{"formula": "CuBSe2", "sg": "C2/m", "case": "(021) surface, ending in B over Se", "xc": "r²SCAN", "change in distance of the outermost B atoms from the slab midplane on relaxation [Å]": -0.30}
{"formula": "V₃Hg", "sg": "Pm-3n, no. 223", "xc": "r²SCAN", "remark": "doubtful; without LO-TO splitting", "highest phonon wavenumber at q = 0 (without LO–TO splitting) [cm⁻¹]": 260}
{"formula": "Heusler MgNi₂Sb", "xc": "PBEsol", "density [g/cm^3]": 7.73, "energy relative to the most stable decomposition products [meV atom⁻¹]": 70, "total DOS at the Fermi energy [per eV per atom]": 0.41}
{"formula": "Fr3Os2O8", "sg": "R-3m", "xc": "r²SCAN", "shortest Os–O bond length [Å]": 1.76, "shortest Fr–O bond length [Å]": 3.12}
{"formula": "Sc₂MgZrN", "sg": "P4/mmm, no. 123", "xc": "r²SCAN", "ε″ (interband, 0.5 eV)": 7.8, "ε″ (interband, 0.75 eV)": 20, "ε″ (interband, 1 eV)": 22, "ε″ (interband, 1.25 eV)": 24, "ε″ (interband, 1.5 eV)": 19, "ε″ (interband, 2 eV)": 14}
{"formula": "sapphire (Al₂O₃)", "case": "point defect Mn_Al, 1 of 16 replaced", "xc": "LDA+U", "M_tot per cell [μ_B]": 4, "largest single-site spin moment (m_max) [μ_B]": 3.677}
{"formula": "Pb₄SnSe₃Te₂", "sg": "R-3m, no. 166", "xc": "GFN1-xTB (tight binding)", "volume per atom [A^3/atom]": 26.7}
{"formula": "Sc₃Si₅", "sg": "Fdd2, no. 43", "xc": "r²SCAN", "remark": "metallic, and in good metals electrons carry most of the heat", "electronic thermal conductivity from the Wiedemann–Franz law at 300 K [W/(m K)]": 20, "B/G ratio": 1.35, "longitudinal speed of sound [km s⁻¹]": 7.52, "transverse wave speed c_T [km s⁻¹]": 4.59, "mean sound speed [km s⁻¹]": 5.07, "Debye characteristic temperature [K]": 587, "κ_ph,min [W/(m K)]": 1.4}
{"formula": "AgPt₂Te₃", "sg": "P-3m1, no. 164", "xc": "r²SCAN", "silver 4d occupation number per atom": 9.9, "occupied Ag 4d band centre relative to E_F [eV]": -3.72, "platinum 5d occupation number per atom": 9.0, "occupied Pt 5d band centre relative to E_F [eV]": -3.14, "tellurium 5s occupation number per atom": 1.9, "occupied Te 5s band centre relative to E_F [eV]": -11.37}
{"formula": "PrGdCu₂O₂S₂", "sg": "P4mm, no. 99", "xc": "r2SCAN shifted to the HSE06 gap", "remark": "4f levels left out", "energy at which direct absorption first reaches 1 per micrometre [eV]": 2.85, "calculated optical absorption onset relative to E_g [eV]": 0.06, "energy at which direct absorption first reaches 10 per micrometre [eV]": 3.48, "α at 589 nm (direct transitions only) [per μm]": 0.00, "theoretical maximum power conversion efficiency of a 0.5 μm thick solar cell from direct absorption [%]": 6.1}
{"formula": "La2CuTi3O10", "sg": "I-4m2", "xc": "r²SCAN", "electron band mass [m_e]": 5.80}
{"formula": "La6US12", "sg": "R-3", "xc": "r2SCAN+rVV10", "average Bader volume per La atom [Å3]": 21.3, "average Bader volume per U atom [Å3]": 17.5, "average Bader volume per S atom [Å3]": 31.1}